| Compound | Space group | Method | Remark | Result |
|---|---|---|---|---|
| LaHgS2 | Pmma | N12 | - | cell volume V (8 atoms) 195.8 Å³; volume per atom 24.47 Å³ |
| palladium platinum selenide (Pd₄PtSe) | #12 | PBEsol | - | cell volume V (12 atoms) 179.9 Å³ |
| ZrTiN2 | C2/m | PBEsol | doubtful: it relaxed to a cell whose proportions differ from the given one's by over 8% | cell volume V 84.42 Å³; number of atoms in the cell 8 |
| MoZnAl2 | I-4m2 | LDA+SOC | - | cell volume V (8 atoms) 112.5 Å³ |
| bismuth telluride (BiTe) | #123 | PET-OMAD-S (machine-learned potential) | - | cell volume V 64.80 Å³; number of atoms in the cell 2 |
| TiRuO3 | R3c | PW91 | - | cell volume V (hexagonal axes, 30 atoms) 313.1 Å³ |
| yttrium manganese aluminum oxide (YMn₃Al₄O₁₂) | #204 | r2SCAN+U | - | cell volume V (40 atoms) 369.2 Å³; volume per atom 9.230 Å³ |
| Mg₃Au₂Ga₃ intermetallic | #63 | r²SCAN | - | cell volume V (Z = 4) 599.0 Å³ |
| lanthanum iridium boride (La₂Ir₈B₇) | #1 | PBE | - | cell volume V (17 atoms) 233.8 Å³; volume per atom 13.75 Å³ |
| sodium silver arsenide (Na₅AgAs₂) | #166 | PET-OMat-S+D3(BJ) (machine-learned potential) | - | cell volume V (hexagonal axes) 543.3 Å³; number of formula units Z 3 |
| platinum sulfide (PtS₂) | #164 | optB88-vdW | - | cell volume V (Z = 1) 56.41 Å³; volume per atom 18.80 Å³ |
| nickel platinum gallium silicide (Ni₅Pt₂GaSi₂) | #127 | r²SCAN | - | cell volume V 242.2 Å³; number of formula units Z 2; volume per atom 12.11 Å³ |
| Mg₂Ga intermetallic | #194 | TM | - | cell volume V (6 atoms) 118.8 Å³ |
| NaCdInI4 | Pnma | r²SCAN | - | cell volume V 1046 Å³; number of atoms in the cell 28; volume per atom 37.34 Å³ |
| CrB-type PrNi | - | r²SCAN | - | cell volume V (Z = 4) 177.4 Å³ |
| zirconium aluminum telluride (Zr₅Al₂Te₂) | #64 | r²SCAN | - | cell volume V (36 atoms) 789.5 Å³ |